Computed values

(1 3 1)-oriented YNiGe$_{2}$ surface [Cmcm, orthorhombic] by PET-MAD, on structures that it relaxed and DFT didn't (remark: on (131), with the saddle 0.26 eV below the gas) -> MLIP activation barrier E$_{a}$ for H$_{2}$ dissociation from the gas phase at MLIP-optimized geometries 0.00 eV